Computed values

| compound | space group | functional | volume of the unit cell (Z = 2) [Å³] | volume per atom [Å³] |
|---|---|---|---|---|
| YSc5C4 | C2/m, No. 12 | HISS | 352.2 | 17.61 |